Simulation summary

monoclinic TlHgBr2F (space group P2_1/m) was studied in r²SCAN + spin-orbit coupling, where its energy separation of the spin-split valence bands equals 0.00 meV, its valence-band spin-splitting constant equals 0.00 eV Å, its spin splitting of the conduction band equals 0.00 meV and its SOC-induced spin-splitting parameter α (conduction band) equals 0.00 eV Å.

monoclinic Ba2Cu2HfSe5 (space group C2/m) was studied in r²SCAN + spin-orbit coupling, where its energy separation of the spin-split valence bands equals 0.00 meV, its valence-band spin-splitting constant equals 0.00 eV Å, its spin splitting of the conduction band equals 0.00 meV and its SOC-induced spin-splitting parameter α (conduction band) equals 0.00 eV Å.

Within r²SCAN + spin-orbit coupling, tetragonal Na2SnF6 (space group P4_2/mnm) is found to have an energy separation of the spin-split valence bands of 0.00 meV, a valence-band spin-splitting constant of 0.00 eV Å, a spin splitting of the conduction band of 0.00 meV and a SOC-induced spin-splitting parameter α (conduction band) of 0.00 eV Å.

Within r²SCAN + spin-orbit coupling, orthorhombic SrMgSi (space group Pnma) is found to have an energy separation of the spin-split valence bands of 0.00 meV, a valence-band spin-splitting constant of 0.00 eV Å, a spin splitting of the conduction band of 0.00 meV and a SOC-induced spin-splitting parameter α (conduction band) of 0.00 eV Å.

C13H13NOSe (space group P-1) was studied in r²SCAN + spin-orbit coupling, where its energy separation of the spin-split valence bands equals 0.00 meV, its valence-band spin-splitting constant equals 0.00 eV Å, its spin splitting of the conduction band equals 0.00 meV and its SOC-induced spin-splitting parameter α (conduction band) equals 0.00 eV Å.

orthorhombic BaNb2O6 (space group Pbam) was studied in r²SCAN + spin-orbit coupling, where its energy separation of the spin-split valence bands equals 0.00 meV, its valence-band spin-splitting constant equals 0.00 eV Å, its spin splitting of the conduction band equals 0.00 meV and its SOC-induced spin-splitting parameter α (conduction band) equals 0.00 eV Å.

rhombohedral InZr3F15 (space group R-3c) was studied in r²SCAN + spin-orbit coupling, where its energy separation of the spin-split valence bands equals 0.00 meV, its valence-band spin-splitting constant equals 0.00 eV Å, its spin splitting of the conduction band equals 0.00 meV and its SOC-induced spin-splitting parameter α (conduction band) equals 0.00 eV Å.

Within r²SCAN + spin-orbit coupling, rhombohedral Ta3Sb(PO4)6 (space group R3) is found to have an energy separation of the spin-split valence bands of 0.00 meV, a spin splitting of the conduction band of 0.00 meV and a SOC-induced spin-splitting parameter α (conduction band) of 0.05 eV Å.